Computed values

With r2SCAN meta-GGA, we obtain for HfMoO₆Sn in #102 a formation energy per atom of -2.50 eV/atom.